Crystal, Space group, Method, Result
tetragonal AgPd3Zr6Hf2, P4/mmm, DFT-r2SCAN, average partial charge on palladium by Bader partitioning -1.55 e; average partial charge on silver by Bader partitioning -1.13 e
C9H6N2O3, P21/c, r²SCAN+rVV10, average partial charge on carbon by Bader partitioning 0.12 e; average partial charge on hydrogen by Bader partitioning 0.11 e; average partial charge on oxygen by Bader partitioning -0.52 e; average partial charge on nitrogen by Bader partitioning -0.11 e
triclinic La2W2O13Te2, P-1, DFT-r2SCAN, average partial charge on lanthanum by Bader partitioning 2.30 e; average partial charge on tungsten by Bader partitioning 3.06 e; average partial charge on tellurium by Bader partitioning 2.39 e; average partial charge on oxygen by Bader partitioning -1.19 e
monoclinic C2H12O4S, P2_1/c, r²SCAN+rVV10, average partial charge on carbon by Bader partitioning -0.21 e; average partial charge on hydrogen by Bader partitioning 0.36 e; average partial charge on oxygen by Bader partitioning -1.30 e; average partial charge on sulfur by Bader partitioning 1.26 e
orthorhombic Au4Y3Ge4, Immm, DFT-r2SCAN, average partial charge on yttrium by Bader partitioning 1.74 e; average partial charge on gold by Bader partitioning -0.84 e; average partial charge on germanium by Bader partitioning -0.47 e
tetragonal Os2GdSi2, I4/mmm, DFT-r2SCAN, average partial charge on gadolinium by Bader partitioning 1.68 e; average partial charge on osmium by Bader partitioning -1.50 e; average partial charge on silicon by Bader partitioning 0.66 e
MnHfSb2O8, Cmmm, r²SCAN+U, average partial charge on manganese by Bader partitioning 1.60 e; average partial charge on hafnium by Bader partitioning 2.76 e; average partial charge on antimony by Bader partitioning 3.06 e; average partial charge on oxygen by Bader partitioning -1.31 e
RbCuPuTeSe2, P21/m, r²SCAN+rVV10, average partial charge on rubidium by Bader partitioning 0.80 e; average partial charge on copper by Bader partitioning 0.25 e; average partial charge on plutonium by Bader partitioning 1.75 e; average partial charge on tellurium by Bader partitioning -0.63 e; average partial charge on selenium by Bader partitioning -1.09 e
Cu2ZrIn, Fm-3m, DFT-r2SCAN, average partial charge on copper by Bader partitioning -0.68 e; average partial charge on zirconium by Bader partitioning 1.45 e; average partial charge on indium by Bader partitioning -0.08 e
triclinic Nb7Ta4, P-1, DFT-r2SCAN, average partial charge on tantalum by Bader partitioning -0.14 e; average partial charge on niobium by Bader partitioning 0.08 e
orthorhombic GaBiSr2S5, Cmc2_1, r²SCAN+rVV10, average partial charge on strontium by Bader partitioning 1.55 e; average partial charge on bismuth by Bader partitioning 1.35 e; average partial charge on gallium by Bader partitioning 1.26 e; average partial charge on sulfur by Bader partitioning -1.14 e
Mg2RhAl4Ge2, I4/mmm, DFT-r2SCAN, average partial charge on magnesium by Bader partitioning 1.60 e; average partial charge on rhodium by Bader partitioning -4.62 e; average partial charge on aluminum by Bader partitioning 1.69 e; average partial charge on germanium by Bader partitioning -2.66 e
orthorhombic ZnAu2Na2, Immm, DFT-r2SCAN, average partial charge on sodium by Bader partitioning 0.80 e; average partial charge on gold by Bader partitioning -0.89 e; average partial charge on zinc by Bader partitioning 0.19 e
monoclinic HgPb3Br6, P2_1/m, r²SCAN+rVV10, average partial charge on lead by Bader partitioning 1.20 e; average partial charge on mercury by Bader partitioning 0.03 e; average partial charge on bromine by Bader partitioning -0.61 e
orthorhombic Bi3Er5, Pnma, r²SCAN+rVV10, average partial charge on erbium by Bader partitioning 1.11 e; average partial charge on bismuth by Bader partitioning -1.85 e
orthorhombic GaNi5Y12, Immm, DFT-r2SCAN, average partial charge on yttrium by Bader partitioning 1.07 e; average partial charge on nickel by Bader partitioning -2.08 e; average partial charge on gallium by Bader partitioning -2.44 e
Fr4Be3O5, C2/c, DFT-r2SCAN, average partial charge on francium by Bader partitioning 0.83 e; average partial charge on beryllium by Bader partitioning 1.74 e; average partial charge on oxygen by Bader partitioning -1.70 e
orthorhombic VRb2S3, Cmcm, r²SCAN+rVV10, average partial charge on rubidium by Bader partitioning 0.82 e; average partial charge on vanadium by Bader partitioning 1.59 e; average partial charge on sulfur by Bader partitioning -1.08 e
hexagonal Pb3CuLa5, P6_3/mcm, DFT-r2SCAN, average partial charge on lanthanum by Bader partitioning 1.28 e; average partial charge on copper by Bader partitioning -1.00 e; average partial charge on lead by Bader partitioning -1.80 e
K2UOS3, Immm, r²SCAN+rVV10, average partial charge on potassium by Bader partitioning 0.83 e; average partial charge on uranium by Bader partitioning 2.45 e; average partial charge on oxygen by Bader partitioning -1.08 e; average partial charge on sulfur by Bader partitioning -1.01 e
cubic Am2Mn2O7, Fd-3m, r²SCAN+U, average partial charge on manganese by Bader partitioning 1.94 e; average partial charge on americium by Bader partitioning 2.19 e; average partial charge on oxygen by Bader partitioning -1.18 e
LuFe2B2, I4/mmm, DFT-r2SCAN, average partial charge on lutetium by Bader partitioning 1.67 e; average partial charge on iron by Bader partitioning 0.10 e; average partial charge on boron by Bader partitioning -0.94 e
monoclinic ordered Ni5Ga1.5Al1.5, Pm, DFT-r2SCAN, average partial charge on nickel by Bader partitioning -0.67 e; average partial charge on gallium by Bader partitioning 0.25 e; average partial charge on aluminum by Bader partitioning 1.97 e
monoclinic Sn3AlSr, C2/m, DFT-r2SCAN, average partial charge on strontium by Bader partitioning 1.37 e; average partial charge on aluminum by Bader partitioning 0.37 e; average partial charge on tin by Bader partitioning -0.58 e